Computed values

197Au Mössbauer spectroscopy of Sc3AuC in Pm-3m was studied in r²SCAN, where its nuclear quadrupole splitting of Au equals 0.00 mm/s. 197Au Mössbauer spectroscopy of SrScAu2 in Fm-3m was studied in r²SCAN, where its nuclear quadrupole splitting of Au equals 0.00 mm/s. Within r²SCAN, 197Au Mössbauer spectroscopy of ScPdAuIn in F-43m is found to have a nuclear quadrupole splitting of Au of 0.00 mm/s.